compound & space group & system & method & remark & result \\
\hline
BaSbO3 & #148 & - & SevenNet-0 (machine-learned potential) & - & lowest optical phonon at the zone centre (negative if imaginary) 44.14 cm⁻¹ \\
Rb3Sb2Br9 & P-3m1 & 121Sb Mössbauer spectrum & r2SCAN+rVV10 & - & isomer shift against InSb (Sb) -8.70 mm/s; quadrupole coupling (Sb) 1.64 mm/s; field gradient Vzz (Sb) -3.75 ×10²¹ V/m²; field gradient's asymmetry (Sb) 0.00 \\
BeNiO2 & #156 & temperature: 300, grain: 20 & r2SCAN+U & without scattering by spins & lattice thermal conductivity in its best direction at 300 K by the Boltzmann equation in r2SCAN+U 14.12 W/(m K); mean lattice thermal conductivity with one isotope of each element at 300 K by the Boltzmann equation in r2SCAN+U 13.94 W/(m K); lattice thermal conductivity along a at 300 K by the Boltzmann equation in r2SCAN+U 14.12 W/(m K); lattice thermal conductivity along b at 300 K by the Boltzmann equation in r2SCAN+U 14.12 W/(m K); lattice thermal conductivity along c at 300 K by the Boltzmann equation in r2SCAN+U 12.37 W/(m K) \\
Hf2Pd9Ga & P4/mmm & - & r2SCAN meta-GGA & - & mean Bader charge (Hf) 1.85 e; mean Bader charge (Pd) -0.48 e; mean Bader charge (Ga) 0.65 e \\